Calculated properties

Al6Sr5O14 (Cmc21, No. 36) | an optimally tuned hybrid (PBE-based) | tuned short-range exact-exchange mixing parameter: 31.6 % | spread of the Wannier function used for tuning: 1.12 Å²
VCu2KSe4 (Ama2, No. 40) | an optimally tuned hybrid (PBE-based) | tuned short-range exact-exchange mixing parameter: 25.1 % | spread of the Wannier function used for tuning: 2.54 Å²
PdSr2O3 (Immm, No. 71) | an optimally tuned hybrid (PBE-based) | tuned short-range exact-exchange mixing parameter: 22.1 % | spread of the Wannier function used for tuning: 1.33 Å²
PtBa2O3 (Immm, No. 71) | an optimally tuned hybrid (PBE-based) | tuned short-range exact-exchange mixing parameter: 21.0 % | spread of the Wannier function used for tuning: 1.62 Å²